Simulation summary

| Compound | Symmetry | Method | High-frequency dielectric constant ε_∞ (r2SCAN) |
|---|---|---|---|
| Ca₃(PO₄)₂ | P2₁/c, #14 | DFT (r2SCAN) | 2.51 |
| CaBiO₃ | P2₁/c, #14 | DFT (r2SCAN) | 6.30 |
| diopside (CaMgSi₂O₆) | - | DFT (r2SCAN) | 2.85 |
| BeSnP₂ | Pna2₁, #33 | DFT (r2SCAN) | 9.75 |
| wurtzite-kesterite Cu₂ZnSiS₄ | - | DFT (r2SCAN) | 6.76 |
| LiSr₂ReN₄ | P2₁/m, #11 | DFT (r2SCAN) | 4.91 |
| ZnGa₂SnP₄ | I4̄, #82 | DFT (r2SCAN) | 9.95 |
| BeGaAsTe | R3m | DFT (r2SCAN) | 9.27 |
| Cs₂RbGaOS₂ | P2₁/c, #14 | DFT (r2SCAN) | 3.37 |
| BaAs₂ | Pc, #7 | DFT (r2SCAN) | 11.32 |
| Rb2TiO3 | Cmcm | DFT (r2SCAN) | 2.77 |
| Mg3V2O8 | Cmce | DFT (r2SCAN) | 3.57 |
| SrSc2O4 | Cmcm | DFT (r2SCAN) | 4.21 |
| orthorhombic BaSi₂ | - | DFT (r2SCAN) | 9.78 |
| Li₂MgSe₂ | P3̄m1, #164 | DFT (r2SCAN) | 4.82 |
| MgZnSiTe4 | I-4 | DFT (r2SCAN) | 7.48 |
| Sn(OH)Cl | C2/m | DFT (r2SCAN) | 4.44 |